Calculated properties

Task: estimate the optB86b-vdW result for CuBi [P21/c].
Answer: unit cell volume (Z = 16) 758.4 Å³

Task: estimate the DFT (r2SCAN) result for Pa2H2SeS [P-3m1].
Answer: unit cell volume (Z = 1) 98.76 Å³

Q: What does DFT (r2SCAN) give for delafossite AlCuO2 [R-3m, #166]?
A: The unit cell volume (hexagonal axes) is 118.8 Å³ and the number of formula units Z is 3.

Task: estimate the DFT (r2SCAN) result for hexagonal CN2Nb3 [P-62m, #189].
Answer: unit cell volume (6 atoms) 66.28 Å³ and volume per atom 11.05 Å³

Q: What does DFT (r2SCAN) give for cubic Ac-Th-Bi compound Ac3ThBi4 [Pm-3m, #221]?
A: The unit cell volume (Z = 1) is 311.4 Å³.

Q: What does r2SCAN+rVV10 give for cubic Na3SbTe3 [P213, #198]?
A: The unit cell volume (Z = 4) is 865.8 Å³.

Q: What does optPBE-vdW give for tetragonal Sr-Au-Zn compound SrAu2Zn2 [I4/mmm, #139]?
A: The unit cell volume (Z = 2) is 222.6 Å³.

Q: What does DFT-PBEsol give for hexagonal LuTe (lutetium telluride) [P-6m2, #187]?
A: The unit cell volume (Z = 1) is 53.33 Å³.

Q: What does MACE-MPA-0 (machine-learned potential) give for MoIr2Cu [I4/mmm]?
A: The unit cell volume (Z = 2) is 112.1 Å³.

Q: What does PBEsol+D3(BJ) give for trigonal Ca2ISb [P3m1, #156]?
A: The unit cell volume is 143.8 Å³ and the number of atoms in the cell is 4.

Q: What does optB88-vdW give for wurtzite CdSe?
A: The unit cell volume is 117.6 Å³, the number of atoms in the cell is 4 and the volume per atom is 29.41 Å³.

Q: What does DFT-PBE give for orthorhombic ordered KTa0.5Nb0.5S3 [Pmm2, #25]?
A: The unit cell volume is 255.1 Å³ and the number of atoms in the cell is 10.